DFT results

1. MgCuInTe2S [Cm]: DFT (LDA) unit cell volume (Z = 2) 324.6 Å³
2. rhombohedral Sr2SSe [R3m]: PET-OMat-S+D3(BJ) (machine-learned potential) cell volume V (hexagonal axes, 12 atoms) 343.2 Å³
3. monoclinic Ga4Al2P3As3 [Pm]: PET-OMat-S (machine-learned potential) conventional cell volume (12 atoms) 266.7 Å³
4. hexagonal CoNi3SiGe [P-6m2]: PET-OMat-S (machine-learned potential) conventional cell volume (6 atoms) 68.03 Å³, volume per atom 11.34 Å³